With r2SCAN, we obtain for the (010) surface of Ba2Cu2HfS5 (C2/m) (7.8 Å film) a surface EA of 2.62 eV.
Calculations on WO3 (Pnma, #62) with r²SCAN+rVV10 (remark: no self-trapped carrier was found) yield an EST (electron) of 0.00 eV.
Calculations on SrPbO3 (C2/m, #12) with r2SCAN yield a lowest zone-center optical phonon frequency (negative if imaginary) of 76.89 cm⁻¹, an orientationally averaged electronic relative permittivity εr,∞ of 4.586 and a direction-averaged n(0) of 2.142.
Calculations on NaPO3 (P-1, #2) with r²SCAN shifted to the HSE06 gap yield an energy at which direct absorption first reaches 1 per micrometre of 7.96 eV, a calculated excess of the optical onset over the energy gap of 0.76 eV, an energy at which direct absorption first reaches 10 per micrometre of 9.03 eV, an absorption coefficient at 589 nm from direct transitions of 0.00 per μm and an ideal solar conversion efficiency of a 0.5 micron thick PV cell without phonon-assisted absorption of 0.0 %.
Calculations on 1L HfS2 supported on NbS2 with r²SCAN+rVV10 yield a rigid work of separation of 0.258 J/m^2, a monolayer–substrate separation of 3.27 Å, a contact work function of 6.29 eV and a change in vacuum level upon adsorption of the 2D material of -0.122 eV.
With r2SCAN, we obtain for Au8Zn2Si (Cm) an Au 5d partial density of states at the Fermi level per eV per Au atom of 0.057, a Zn 3d partial density of states at the Fermi level per eV per Zn atom of 0.003 and a Si 3p partial density of states at the Fermi level per eV per Si atom of 0.22.
With HSE06, we obtain for Ta2Ru3IrAl2 (P4mm, #99) (remark: doubtful: it includes the strain energy of another functional's geometry) a formation energy of -0.86 eV/atom.
With r2SCAN, we obtain for the (100) surface of CrV2S4 (C2/m) (ending in half a plane of Cr over S) a sphere-integrated magnetisation of the outermost chromium atoms of 3.03 μB and a sphere-integrated magnetisation of the outermost vanadium atoms of 1.67 μB.
Calculations on GeTe (R-3m) with r²SCAN+rVV10 yield a calculated 1L band gap of 2.04 eV, a calculated minimum vertical band gap of the free-standing layer of 2.45 eV and a calculated monolayer bandgap with SOC of 1.74 eV.
With PBEsol, we obtain for LiCaGe3 (P-3m1, #164) a net magnetic moment μ of 0.00 μ_B/atom.
Calculations on neutral V_Sn in Y11Sn10 (I4/mmm, #139) (8h position, fractional coordinates 0.37, 0.37, 0, under tin-rich conditions) with r2SCAN yield an unrelaxed formation energy E_f of 1.08 eV.
With r2SCAN, we obtain for CaNiCu2 (R-3m, #166) a magnitude of the Ni quadrupole coupling constant of 3.35 MHz, a highest ν_NQR(Ni) of 1.68 MHz, a main component Vzz of the EFG tensor at Cu of 5.06 ×10²¹ V/m², an asymmetry parameter η of the Cu EFG tensor of 0.00, a magnitude of the Cu quadrupole coupling constant of 26.9 MHz and a highest ν_NQR(Cu) of 13.5 MHz.